DFT results

According to HSE06, Ba6Co7F26 in Cm has a calculated lowest direct bandgap of 4.78 eV.